Simulation summary

Within r2SCAN+rVV10, Sr3Au4Bi4 [Immm] is found to have an interband ε2 (3 eV) of 14 and an interband ε2 (5 eV) of 6.4.
Within DFT (r2SCAN), CaNi2Sb2 [C2/m] is found to have a states at the Fermi level per eV per atom of its element (Ca 3d) of 0.27, a states at the Fermi level per eV per atom of its element (Ni 3d) of 0.57, a states at the Fermi level per eV per atom of its element (Sb 5s) of 0.035 and a states at the Fermi level per eV per atom of its element (Sb 5p) of 0.33.
ML WSe2/TaS2 was studied in r2SCAN+rVV10 with HSE06 band edges (remark: this method failed a lab check: a barrier's change between two contacts, against spectra), where its electron barrier equals 1.91 eV and its hole barrier equals -0.159 eV.
Ba3ZrSn2O9 [P-3m1, trigonal] (at 600 kelvin) was studied in DFT (r2SCAN), where its frequency below which heat is carried (50%) equals 77 cm-1 and its frequency below which heat is carried (90%) equals 277 cm-1.